Calculated properties

compound & space group & method & remark & E − EWZ [meV per atom] \\
\hline
BeO & Fm-3m & GGA-PBEsol & - & 430.6 \\
CuI & #156 & DFT-LDA & doubtful: it includes the strain energy of another functional's geometry & -8.59 \\